DFT results

compound	space group	case	method	static dielectric constant εs (AMSET input)	effective phonon energy for polar optical scattering [meV]
Na2AuSb	Cmcm	temperature: 600, bands: hse06, carriers: electrons, doping: 19	phonons at Γ and the response to a field (r2SCAN+rVV10)	20.8	17
Bi2TeS2	R3m	-	phonons at Γ and the response to a field (r2SCAN+rVV10)	62.3	26
ordered ZnSe0.8S0.2	I-4	temperature: 900, bands: hse06, carriers: holes, doping: 19	phonons at Γ and the response to a field (r2SCAN)	9.3	33
chalcopyrite ZnSiSb2	-	temperature: 600, bands: hse06, carriers: holes, doping: 19	phonons at Γ and the response to a field (r2SCAN+rVV10)	14.9	27